crystal & symmetry & functional & remark & result \\
\hline
SrNbAsO6 & P312, no. 149 & r²SCAN & signs depend on the cell's orientation & e14 component of the piezoelectric stress tensor -0.19 C/m2; e22 component of the piezoelectric stress tensor 0.22 C/m2 \\
C14H18CoN12O8 & P-1, no. 2 & r²SCAN+rVV10 & - & electron effective mass 20.00 m_e \\